Crystal  Symmetry  Case  Method  Remark  Seebeck coefficient at 300 K (doping 1e+18 per cm³) [μV/K]  Seebeck coefficient at 300 K (doping 1e+19 per cm³) [μV/K]  Seebeck coefficient at 300 K (doping 1e+20 per cm³) [μV/K]  Seebeck coefficient at 300 K (doping 1e+21 per cm³) [μV/K]
BaBiNbO6  P-31c  holes  r2SCAN with spin–orbit coupling  The holes are so heavy that they may hop rather than move in bands, which the calculation assumes  811  612  415  226